{"compound": "4H-SiC", "system": "P replacing Si, Wyckoff position 2a (0, 0, 0)", "experiment": "SiC (4H, P63mc): defect level below the conduction band 60 meV, or 0.06 eV (for P, donor, hexagonal site)", "method": "DFT-HSE06", "remark": "further charges may be stable", "transition level below conduction band (+1/0) [eV]": 0.05}
{"compound": "orthorhombic Sb₂O₃", "space_group": "Pccn", "system": "N replacing O, crystallographic site 8e, x/a = 0.15, y/b = 0.06, z/c = 0.86", "method": "r²SCAN with HSE06 band edges", "transition level below conduction band (+1/0) [eV]": 2.61, "transition level above valence band (0/-1) [eV]": 0.70, "transition level below conduction band (0/-1) [eV]": 2.49}
{"compound": "ordered Sr₂.₅Ca₀.₅AlO₄F", "space_group": "Fmm2", "system": "Al-site vacancy", "method": "DFT-HSE06", "remark": "further charges may be stable", "transition level below conduction band (+3/+2) [eV]": 5.46, "transition level above valence band (+2/+1) [eV]": 1.04, "transition level below conduction band (+2/+1) [eV]": 4.96, "transition level above valence band (+1/-1) [eV]": 1.40, "transition level below conduction band (+1/-1) [eV]": 4.60}
{"compound": "hexagonal BaTiO₃", "space_group": "P6₃/mmc", "system": "La replacing Ba, 2b position, fractional coordinates 0, 0, 0.25", "method": "r²SCAN with HSE06 band edges", "remark": "further charges may be stable; The perfect crystal gains by a distortion that a defect or a carrier set off in another calculation, so it is probably unstable at 0 K, and these numbers are for the undistorted form", "transition level below conduction band (+1/0) [eV]": 0.00}
{"compound": "Ba2AlNbO6", "space_group": "Fm-3m", "system": "Mn on Nb's site", "method": "r²SCAN with HSE06 band edges", "transition level below conduction band (+2/+1) [eV]": 3.98, "transition level above valence band (-2/-3) [eV]": 3.49, "transition level below conduction band (-2/-3) [eV]": 1.00}
{"compound": "La₄Si₂O₇S₃", "space_group": "I4₁/amd", "system": "La-site vacancy, 16h site at (0, 0.01, 0.34)", "method": "r²SCAN with HSE06 band edges", "transition level below conduction band (+2/+1) [eV]": 3.60, "transition level above valence band (+1/-2) [eV]": 0.94, "transition level below conduction band (+1/-2) [eV]": 2.80, "transition level above valence band (-2/-3) [eV]": 1.24, "transition level below conduction band (-2/-3) [eV]": 2.51}
{"compound": "rhombohedral YOF", "system": "Fe interstitial", "method": "r²SCAN with HSE06 band edges", "remark": "further charges may be stable", "transition level below conduction band (+4/+3) [eV]": 5.67, "transition level above valence band (+3/+2) [eV]": 1.59, "transition level below conduction band (+3/+2) [eV]": 5.06, "transition level above valence band (+2/+1) [eV]": 2.67, "transition level below conduction band (+2/+1) [eV]": 3.97}
{"compound": "Mg₂InSbN₄", "space_group": "Pmn2₁", "system": "In on the Sb site", "method": "r²SCAN with HSE06 band edges", "transition level below conduction band (+4/+3) [eV]": 2.21, "transition level above valence band (+3/+2) [eV]": 0.15, "transition level below conduction band (+3/+2) [eV]": 2.09, "transition level above valence band (-1/-2) [eV]": 1.62, "transition level below conduction band (-1/-2) [eV]": 0.62}
{"compound": "BaZn₂O₃", "space_group": "Immm", "system": "F replacing O, multiplicity 2, Wyckoff letter c, fractional position 0.5, 0.5, 0", "method": "r²SCAN with HSE06 band edges", "remark": "further charges may be stable", "transition level below conduction band (+1/0) [eV]": 0.01}
{"compound": "Sc₃Ga₅O₁₂", "space_group": "Ia3̄d", "system": "Ga on the Sc site", "method": "r²SCAN with HSE06 band edges", "transition level below conduction band (+4/+2) [eV]": 5.10, "transition level above valence band (+1/0) [eV]": 1.07, "transition level below conduction band (+1/0) [eV]": 4.37, "transition level above valence band (0/-2) [eV]": 4.49, "transition level below conduction band (0/-2) [eV]": 0.96}
{"compound": "double perovskite Sr₂YTaO₆", "system": "Y-site vacancy", "method": "r²SCAN with HSE06 band edges", "transition level below conduction band (+3/+2) [eV]": 4.49, "transition level below conduction band (+2/+1) [eV]": 4.10, "transition level above valence band (-2/-3) [eV]": 1.51}
{"compound": "perovskite SrHfS₃", "system": "interstitial Sr", "method": "DFT-HSE06", "remark": "further charges may be stable", "transition level below conduction band (+2/+1) [eV]": 0.02, "transition level above valence band (+1/0) [eV]": 2.32, "transition level below conduction band (+1/0) [eV]": 0.00}
{"compound": "monoclinic WO3", "space_group": "P21/c", "system": "O vacancy, site 4e at 0.22 0.04 0.51", "method": "r²SCAN with HSE06 band edges", "remark": "further charges may be stable", "transition level below conduction band (+2/+1) [eV]": 0.02, "transition level above valence band (+1/0) [eV]": 2.90, "transition level below conduction band (+1/0) [eV]": 0.00}
{"compound": "BaSiN₂", "space_group": "Cmce", "system": "interstitial Si", "method": "r²SCAN with HSE06 band edges", "remark": "further charges may be stable", "transition level below conduction band (+4/+3) [eV]": 3.64, "transition level above valence band (+3/+2) [eV]": 0.95, "transition level below conduction band (+3/+2) [eV]": 3.17, "transition level above valence band (+2/+1) [eV]": 1.40, "transition level below conduction band (+2/+1) [eV]": 2.73}
{"compound": "Ga3AlN4", "space_group": "P-43m", "system": "interstitial N", "method": "r²SCAN with HSE06 band edges", "remark": "further charges may be stable", "transition level below conduction band (+2/+1) [eV]": 3.11, "transition level above valence band (+1/0) [eV]": 2.36, "transition level below conduction band (+1/0) [eV]": 1.27, "transition level above valence band (0/-1) [eV]": 2.69, "transition level below conduction band (0/-1) [eV]": 0.94}